First-principles data

## Cr₃W in Cmcm, No. 63
r2SCAN results
energy above the convex hull: 135 meV per atom
cohesive energy: 4.47 eV atom⁻¹
density of states at the Fermi level: 0.21 per eV per atom
bare Sommerfeld coefficient: 1.96 mJ/(mol K²)
ρ: 10.56 g/cm^3
E_form (SOC): 0.142 eV atom⁻¹

## Mn₃Nb₂Pt₄ in C2/m, No. 12
r2SCAN results
energy above the convex hull: 94 meV per atom
cohesive energy: 5.62 eV atom⁻¹
density of states at the Fermi level: 0.55 per eV per atom
bare Sommerfeld coefficient: 11.70 mJ/(mol K²)
ρ: 13.59 g/cm^3
E_form (SOC): -0.582 eV atom⁻¹

## As₂Sb₃Sc₆Te in C2/m, No. 12
r2SCAN results
energy above the convex hull: 37 meV per atom
cohesive energy: 4.63 eV atom⁻¹
density of states at the Fermi level: 0.23 per eV per atom
bare Sommerfeld coefficient: 6.6 mJ/(mol K²)
ρ: 5.32 g/cm^3
E_form (SOC): -1.311 eV atom⁻¹

## In₃MgPt₁₂ in P4/mmm, No. 123
r2SCAN results
energy above the convex hull: 2 meV per atom
cohesive energy: 5.30 eV atom⁻¹
density of states at the Fermi level: 0.80 per eV per atom
bare Sommerfeld coefficient: 30.2 mJ/(mol K²)
ρ: 17.66 g/cm^3
E_form (SOC): -0.445 eV atom⁻¹